Q: What does DFT (r2SCAN) give for Ga2AlP3 (space group Pmm2)?
A: The unit cell volume is 244.4 Å³, the number of atoms in the cell is 12 and the volume per atom is 20.36 Å³.

Q: What does MACE-MPA-0 (machine-learned potential) give for NiPt (space group P2)?
A: The unit cell volume (Z = 4) is 108.4 Å³.